Simulation summary

| Compound | Space group | Functional | Hill-averaged shear modulus GH [GPa] | E_Hill [GPa] | Voigt-Reuss-Hill Poisson ratio ν_VRH | Polycrystalline longitudinal sound velocity [km/s] | Isotropic aggregate VS [km/s] | Debye temperature from elastic wave velocities [K] |
|---|---|---|---|---|---|---|---|---|
| Ni₃Co₃Fe | #8 | MACE-MPA-0 (machine-learned potential) | 96.94 | 249.8 | 0.288 | 6.101 | 3.328 | 495.7 |